Calculated properties

compound  space group  case  method  remark  result  expt.
BeZr  Cmcm, No. 63  -  HSE06  -  calculated band gap 0.00 eV  -
AlInN2 (100) [Pmc21] [wurtzite (11-20)]/La2Si2O7 (001) [P21/c] heterojunction  -  -  r2SCAN+rVV10 with HSE06 band edges  -  valence offset (film less substrate) 1.78 eV; conduction offset (film less substrate) -2.66 eV  -
Rb4N2Br3  C2/c  -  r2SCAN+rVV10  -  electrons per atom (filled shells, Rb 4p) 6.0; band centre from the valence band top (filled shells, Rb 4p) -12.80 eV; electrons per atom (filled shells, N 2p) 3.4; band centre from the valence band top (filled shells, N 2p) -6.87 eV; electrons per atom (filled shells, Br 4p) 5.7; band centre from the valence band top (filled shells, Br 4p) -4.32 eV  -
amorphous As5Te45S50  -  -  r2SCAN+rVV10  a learned potential made the glass  density 4.21 g/cm³  -
Na2YInBr6  R3, No. 146  -  HSE06  -  calculated band gap 4.06 eV  -
WC-type ZrS  -  -  r2SCAN  -  elastic constant (C11) 228 GPa; elastic constant (C12) 95.7 GPa; elastic constant (C13) 97.9 GPa; elastic constant (C33) 296 GPa; elastic constant (C44) 133 GPa  -
Ag8Cd3Sn4VSe12S4  Cm, No. 8  -  r2SCAN+rVV10  the magnetic order is undecided  largest atomic moment 2.19 μB; magnetisation 0.00 T; lead of parallel spins over the best other order -3 meV per magnetic atom  -
CaRhSe3  Cmcm  -  OFR2  -  density of states within about 0.2 eV of the Fermi level 0.546 states/eV per atom  -
C3H6O  P21/c  -  HSE06+D3(BJ)  -  calculated smallest direct gap 5.333 eV  -
Ti8CoCu3  P4/mmm, No. 123  -  r2SCAN  -  mean Bader basin volume (Ti) 13.2 Å³; mean Bader basin volume (Co) 17.6 Å³; mean Bader basin volume (Cu) 18.1 Å³  -
SnP2O3Cl8  P-1, No. 2  -  r2SCAN+rVV10  -  energy above hull 0.0 meV/atom; cohesive energy 3.54 eV/atom; density 2.63 g/cm³; formation energy with spin-orbit coupling -1.423 eV/atom  density = 2.52 g/cm³ (single crystal, X-ray density, X-ray diffraction)
TbDy2Pd  Pnma  (021) surface  PBEsol  -  surface energy 1.18 J/m2  -